{"formula": "BaCa2WN4", "sg": "Pmn21", "xc": "r2SCAN", "distance between the nearest tungsten and nitrogen atoms [Å]": 1.87, "distance between the nearest calcium and nitrogen atoms [Å]": 2.34, "distance between the nearest barium and nitrogen atoms [Å]": 2.63}
{"formula": "Li4IrAgSn2", "sg": "P-4m2", "xc": "r2SCAN", "distance between the nearest iridium and tin atoms [Å]": 2.69, "distance between the nearest lithium and tin atoms [Å]": 2.69, "first-neighbor distance r(Li–Li) [Å]": 2.74, "distance between the nearest lithium and silver atoms [Å]": 2.80}
{"formula": "HgPdRh2O6", "sg": "Cmmm", "xc": "r2SCAN", "distance between the nearest rhodium and oxygen atoms [Å]": 1.93, "distance between the nearest palladium and oxygen atoms [Å]": 2.00, "distance between the nearest mercury and oxygen atoms [Å]": 2.44}
{"formula": "Gd3TaO7", "sg": "Pnma", "xc": "r2SCAN", "distance between the nearest tantalum and oxygen atoms [Å]": 1.93, "distance between the nearest gadolinium and oxygen atoms [Å]": 2.27}
{"formula": "Sr2La6Cu7FeO20", "sg": "Pm", "xc": "r2SCAN+U", "distance between the nearest copper and oxygen atoms [Å]": 1.88, "distance between the nearest iron and oxygen atoms [Å]": 1.94, "distance between the nearest lanthanum and oxygen atoms [Å]": 2.47, "distance between the nearest strontium and oxygen atoms [Å]": 2.57}
{"formula": "InAlSe3", "sg": "P6_1", "xc": "r2SCAN+rVV10", "distance between the nearest aluminum and selenium atoms [Å]": 2.37, "distance between the nearest indium and selenium atoms [Å]": 2.61}
{"formula": "Y3Rh9Ga3Si2", "sg": "P-62m", "xc": "r2SCAN", "distance between the nearest rhodium and silicon atoms [Å]": 2.37, "distance between the nearest rhodium and gallium atoms [Å]": 2.60, "distance between the nearest yttrium and rhodium atoms [Å]": 2.80}
{"formula": "YNb2Pd9", "sg": "I4/mmm", "xc": "r2SCAN", "distance between the nearest niobium and palladium atoms [Å]": 2.72, "first-neighbor distance r(Pd–Pd) [Å]": 2.76, "distance between the nearest yttrium and palladium atoms [Å]": 2.81}
{"formula": "Ba2CaMoO6", "sg": "Fm-3m", "xc": "r2SCAN", "distance between the nearest molybdenum and oxygen atoms [Å]": 1.92, "distance between the nearest calcium and oxygen atoms [Å]": 2.28, "distance between the nearest barium and oxygen atoms [Å]": 2.97}
{"formula": "Sr2NBr", "sg": "R-3m", "xc": "r2SCAN", "distance between the nearest strontium and nitrogen atoms [Å]": 2.63, "distance between the nearest strontium and bromine atoms [Å]": 3.26}
{"formula": "Y2PdSb2", "sg": "P6_3mc", "xc": "r2SCAN+rVV10", "distance between the nearest palladium and antimony atoms [Å]": 2.70, "distance between the nearest yttrium and palladium atoms [Å]": 2.94, "distance between the nearest yttrium and antimony atoms [Å]": 3.06}
{"formula": "Na3GaS3", "sg": "P2_1/c", "xc": "r2SCAN", "distance between the nearest gallium and sulfur atoms [Å]": 2.24, "distance between the nearest sodium and sulfur atoms [Å]": 2.76}